Measurements on BeTe (F-43m) find a smallest direct gap of 4.1 eV (zinc blende, 300 K, optical reflection), a band gap of 2.8 eV (indirect) and a density of 5.09 g/cm³ (zincblende, calculated density).
Q: What does HSE06+D3 give for zinc blende beryllium telluride?
A: The calculated minimum direct band gap is 4.42 eV, the calculated fundamental gap including spin–orbit effects is 2.21 eV, the ρ_calc is 5.33 g/cm³ and the E_compound − E_competing phases is -451 meV/atom.

Task: estimate the DFT-HSE06 result for U2NpO6 [P-3m1].
Answer: calculated minimum direct band gap 1.74 eV

Q: What does r2SCAN+rVV10 give for K2Cr2UTe6 [C2/m]?
A: The calculated minimum direct band gap is 0.36 eV and the calculated fundamental gap including spin–orbit effects is 0.11 eV.

Task: estimate the r2SCAN+rVV10 result for ZrSi [F-43m].
Answer: calculated minimum direct band gap 0.14 eV

Task: estimate the DFT-HSE06 result for BiZnF5 [C2/c].
Answer: calculated minimum direct band gap 5.47 eV, calculated fundamental gap including spin–orbit effects 4.71 eV and calculated smallest same-k valence-to-conduction gap with SOC 4.78 eV

Q: What does r2SCAN+U give for Li2MnIrO6 [C2]?
A: The calculated minimum direct band gap is 0.78 eV and the calculated fundamental gap including spin–orbit effects is 0.54 eV.

Task: estimate the DFT-HSE06 result for Na2PbNiF8 [Cmmm].
Answer: calculated minimum direct band gap 2.75 eV and calculated fundamental gap including spin–orbit effects 2.75 eV

Experimentally, Ga2Te3 (sphalerite type, F-43m) has a band gap of 1.1 eV.
Q: What does DFT-HSE06 give for Ga2Te3 (gallium(III) telluride) [Imm2]?
A: The calculated minimum direct band gap is 1.18 eV and the calculated fundamental gap including spin–orbit effects is 0.93 eV.

Task: estimate the DFT-HSE06 result for Na2Cr2SiSe6 [C2/m].
Answer: calculated minimum direct band gap 2.12 eV

Q: What does GW (G0W0@r2SCAN) give for La2O2(SeO4) [C2/c]?
A: The calculated minimum direct band gap is 6.13 eV, the Z factor at the valence band edge is 0.77, the renormalisation factor Z at the conduction-band minimum is 0.82, the calculated fundamental gap including spin–orbit effects is 5.94 eV and the calculated smallest same-k valence-to-conduction gap with SOC is 6.10 eV.

Q: What does DFT-HSE06 give for BiFeO4 [I41md]?
A: The calculated minimum direct band gap is 1.19 eV.

Q: What does DFT-HSE06 give for CaHgGa2Br8 [R-3]?
A: The calculated minimum direct band gap is 2.99 eV, the calculated fundamental gap including spin–orbit effects is 2.89 eV and the calculated smallest same-k valence-to-conduction gap with SOC is 3.01 eV.